First-principles data

We ran r2SCAN meta-GGA on ordered Hg0.2Zn0.8Te (I-4m2, #119) (at 8 GPa) (remark: without LO-TO splitting) and found that its highest zone-center phonon is 225 cm-1.
When CuHf2Ru (Fm-3m, #225) (-1.6% uniaxial strain along [110]) is calculated with DFT (PBEsol) (remark: without LO-TO splitting), the highest zone-center phonon is 168 cm-1.